formula & symmetry & method & result \\
\hline
PdV4Se8 & F-43m, no. 216 & DFT-r2SCAN & electrons per atom (filled shells, Pd 4d) 9.0; band centre from the Fermi level (filled shells, Pd 4d) -2.73 eV; electrons per atom (filled shells, V 3d) 3.7; band centre from the Fermi level (filled shells, V 3d) -2.14 eV; electrons per atom (filled shells, Se 4p) 4.5; band centre from the Fermi level (filled shells, Se 4p) -3.29 eV \\
C19H18O & C2, no. 5 & r2SCAN+rVV10 & mean Bader charge (C) 0.01 e; mean Bader charge (H) 0.05 e; mean Bader charge (O) -1.19 e \\
Mn6CoIr & Cmmm, no. 65 & DFT-r2SCAN & log moment slope with log volume 0.95 \\
orthorhombic Mo9Se11 & - & DFT-HSE06 & sizes of the largest moments within atomic spheres (Mo) 0.34 μB \\
Ba2Gd2Co4O11 & P2/m, no. 10 & r2SCAN+U & field gradient Vzz (Ba) -6.45 ×10²¹ V/m²; field gradient's asymmetry (Ba) 0.99; quadrupole coupling size (Ba) 36.8 MHz; highest NQR line (Ba) 21.2 MHz; field gradient Vzz (Gd) 2.94 ×10²¹ V/m²; field gradient's asymmetry (Gd) 0.39 \\
SnZnTe2 & P3m1, no. 156 & DFT (LDA) & lowest optical phonon at the zone centre (negative if imaginary) 14.16 cm⁻¹ \\
CaAgPdF6 & C2/c, no. 15 & DFT-HSE06 & sizes of the largest moments within atomic spheres (Pd) 0.62 μB; sizes of the largest moments within atomic spheres (F) 0.11 μB \\
Cs2KMgF6 & Fm-3m, no. 225 & DFT-r2SCAN & nearest neighbours (Mg–F) 1.97 Å; nearest neighbours (K–F) 2.56 Å; nearest neighbours (Cs–F) 3.22 Å \\
Ca2AuGa & Amm2 & DFT-r2SCAN & colour CIELAB (L*) 81; colour CIELAB (a*) -2; colour CIELAB (b*) 14; colour CIELAB (C*) 14 \\
Ba5Sb4 & Cmce & r2SCAN+rVV10 & volume 40.7 Å³ per atom \\
LaYZnAl & F-43m, no. 216 & DFT-r2SCAN & reflectance (450 nm) 62 %; reflectance (550 nm) 57 %; reflectance (633 nm) 55 %; reflectance (650 nm) 56 % \\
ScAl3 & P63/mmc & DFT-r2SCAN & energy of the cheapest swap of two unlike atoms 2.28 eV \\